First-principles data

Q: What does DFT (PBEsol) give for Ga₂SSe₃Tl₂ in Fmm2?
A: The unit cell volume is 791.4 Å³ and the number of formula units Z is 4.

Task: estimate the DFT (PBEsol) result for AlF₅Sn in Immm.
Answer: unit cell volume (Z = 2) 208.4 Å³

Q: What does rev-vdW-DF2 give for Bi₂GaSbTe₆ in Cm?
A: The unit cell volume (Z = 2) is 651.1 Å³ and the volume per atom is 32.55 Å³.

Q: What does r2SCAN meta-GGA give for Ge₂MgO₆Zn in R3?
A: The unit cell volume (hexagonal axes) is 293.5 Å³ and the number of formula units Z is 3.

Q: What does SevenNet-l3i5 (machine-learned potential) give for Cs₅F₂H₄Na in Cmmm?
A: The unit cell volume is 702.2 Å³, the number of atoms in the cell is 24 and the volume per atom is 29.26 Å³.

Task: estimate the PET-OMAD-S (machine-learned potential) result for C₃GeSi₃Sn in Pm.
Answer: unit cell volume (16 atoms) 222.5 Å³

Task: estimate the r2SCAN+rVV10 result for Ba₂CaP₂ in P2₁/c.
Answer: unit cell volume (20 atoms) 661.4 Å³

Q: What does r2SCAN+rVV10 give for Be₂F₆Hg in C2/c?
A: The unit cell volume (Z = 4) is 414.7 Å³.

Q: What does LAK give for Hf₂KLaO₆ in I4̄2m?
A: The unit cell volume is 275.4 Å³ and the number of formula units Z is 2.

Q: What does r2SCAN meta-GGA give for Br₃Cl₃RbScZn in P1?
A: The unit cell volume (Z = 1) is 285.3 Å³ and the volume per atom is 31.70 Å³.

Q: What does HSE06+D3 give for As₃I₄PTe₄ in P3m1?
A: The unit cell volume is 373.2 Å³, the number of atoms in the cell is 12 and the volume per atom is 31.10 Å³.

Q: What does r2SCAN+rVV10 give for BF₆H₂Na in C2?
A: The unit cell volume (Z = 2) is 237.4 Å³.

Q: What does PET-OMAD-S+D3(BJ) (machine-learned potential) give for příbramite (CuSbSe2) in Pnma?
A: The unit cell volume (16 atoms) is 349.8 Å³.

Q: What does PET-OMat-S (machine-learned potential) give for V3Mo5 in Im-3m?
A: The unit cell volume is 237.2 Å³ and the number of formula units Z is 2.

Task: estimate the DFT (PBE) result for Ca₃MgO₄ in Pm3̄m.
Answer: unit cell volume 105.0 Å³ and number of formula units Z 1

Q: What does r2SCAN+rVV10 give for cesium iodide (CsI) in Fm3̄m?
A: The unit cell volume (Z = 4) is 452.0 Å³.